First-principles data

Al2Zr2Sc4ON [I4/mmm]; GGA-PBEsol (remark: without LO-TO splitting); ω_max(Γ) 567 cm-1
HoTbCl6 [C2]; r2SCAN+rVV10; mdh* 2.8 m₀; NV (300 K) 1.2e+20 cm⁻³; energy separation between the two highest valence bands 0.20 eV
PbBa2 [Pnma]; r²SCAN; formation energy -0.74 eV atom⁻¹ [measured: formation enthalpy -201 kJ/mol]
Ni2PdTiO6 [R3]; r2SCAN+U; T_Curie 30 K; magnetic ordering temperature in the mean-field approximation 41 K; Weiss temperature -43 K; total magnon bandwidth W_mag 12 meV
ordered Cd0.75Zn0.25Se0.75Te0.25 [Pm]; Stillinger-Weber (force field); lowest ω_opt(Γ) (< 0 if imaginary) 70.00 cm-1
ZnSr2SeO6 [I4/m]; r²SCAN; theoretical density 5.95 g/cm³; signed distance to the hull of all other phases (positive above) 48 meV/atom; cohesive energy Ec 4.46 eV atom⁻¹
InRhRuHf [F-43m]; r²SCAN; theoretical density 12.50 g/cm³; cohesive energy Ec 5.87 eV atom⁻¹; Fermi-level density of states 0.101 per eV per atom
VNb2Mg2O8 [C2/c]; HSE; calculated VBM–CBM gap 1.98 eV